| Crystal | Symmetry | Case | Method | Result |
|---|---|---|---|---|
| LiIn2Br3 | Pnma | - | r2SCAN+rVV10 | E_hull 51 meV per atom; cohesive energy (E_coh) 2.92 eV/atom; crystal density 4.36 g/cm³ |
| Mn2CoRu | P4/mmm | - | r²SCAN | avg. Im ε_inter for λ from 800 to 2500 nm 48 |
| CaTeO3 (calcium tellurite) | Pca21 | - | r2SCAN+rVV10 | me* 2.20 m_e |
| SrHfO3(010) (Pnma)/Ba2ZrO4(001) (I4/mmm) interface | - | - | r2SCAN+rVV10 | ideal work of separation 2.87 J/m²; shortest interatomic distance across the interface 2.09 Å; interfacial dipole 1.83 eV |
| K4NaMn3Br12 | Im-3m | - | r2SCAN+U+rVV10 | closest Mn–Br contact distance 2.53 Å; closest Na–Br contact distance 2.78 Å; closest K–Br contact distance 3.76 Å |
| Zr3Cu | P4/mmm | - | optB86b-vdW | DOS within ~0.2 eV of EF 0.855 states/eV per atom |
| Cs2Ho2HfTe6 | C2/m | - | r2SCAN+rVV10 | cell volume per atom 39.5 Å³ per atom |
| MgAlCrS4 | Imma | - | HSE06 | calculated min. direct gap 3.02 eV |
| AgNiRhCl6 | P-31m | in the KNiRhCl6 lattice | OFR2 | calculated electronic band gap 0.99 eV |
| Pb2Ge3C | Cm | - | AM05 | DOS within ~0.2 eV of EF 0.136 states/eV per atom |
| ordered YSc0.5In0.5N2 | Cmmm | under biaxial strain of -1.2% in the (001) plane | PBEsol | cell volume per atom 12.9 Å³ per atom |
| MgAl2Se4(0001) (R-3m) on a ZnSe(111)A (F-43m) substrate | - | - | r2SCAN+rVV10 with HSE06 band edges | valence band discontinuity ΔEv (positive if higher in the film) -0.673 eV; conduction band discontinuity ΔEc (positive if higher in the film) -1.06 eV |